Computed values

At the rSCAN level, IrPdCuGa (space group F-43m) shows a unit-cell volume (Z = 4) of 215.6 Å³.